Crystal, Space group, Functional, "Sommerfeld coefficient γ (r2SCAN, SOC-corrected where applicable) [mJ/(mol K²)]", "Anisotropic Eliashberg Tc with the r2SCAN functional (incl. SOC correction, if any) [K]", Electron-phonon coupling constant, Isotropic Eliashberg Tc [K], "λ × mean-squared phonon energy from r2SCAN (SOC correction included, if any) [meV²]", "r2SCAN logarithmically averaged phonon energy ħω_log, with the spin-orbit coupling correction if any [meV]"
MoPt4, I4/m, "Eliashberg theory (on r2SCAN's linear response, with PBEsol's spin-orbit correction)", 11.42, 0.1, 0.36, 0.0, 97, 14.8